PBEsol predicts that MoZrN₂(11-20) in P-6m2, #187 (4.4 Å thick film) has an average DOS within approximately ±0.2 eV of the Fermi level of 0.768 states/eV per atom.
WC predicts that AgBiTe2 in R-3m has an average DOS within approximately ±0.2 eV of the Fermi level of 0.201 states/eV per atom and an average Fermi velocity of 5.482 10⁵ m/s.
PBEsol predicts that AlAg in I4₁/amd, #141 has an average DOS within approximately ±0.2 eV of the Fermi level of 0.350 states/eV per atom, an average Fermi velocity of 10.05 10⁵ m/s, a Voigt–Reuss–Hill shear modulus of 13.74 GPa, an E_Hill of 39.47 GPa, a second-order elastic constant C11 of 134.8 GPa and a second-order elastic constant C12 of 93.50 GPa.
revTPSS gives NbTiMo2 in Cmmm (on the lattice of NbWMo2) an average DOS within approximately ±0.2 eV of the Fermi level of 1.078 states/eV per atom and an average Fermi velocity of 3.997 10⁵ m/s.